Calculated properties

Task: estimate the Meep, on r²SCAN+rVV10 result for SnGaTi4 (space group P-6m2, #187) (gap: HSE06).
Answer: mask's difference in best focus between two pitches 5.7 nm and contrast of the mask's dense lines 95.2 %